DFT results

Cu3CdTi4O12 (Im-3)
functional: HSEsol
local spin moment on Cu: 0.72 Bohr magnetons

CuAs2O4 (P42/mbc)
functional: RPBE
remark: it relaxed far from the starting structure
local spin moment on Cu: 0.59 Bohr magnetons